Simulation summary

At the the RPA on the rivals' mixture (on r²SCAN's orbitals) level, Hf<sub>2</sub>N in P4<sub>2</sub>/mnm, #136 shows an energy above the rivals' mixture by the RPA of 39 meV per atom.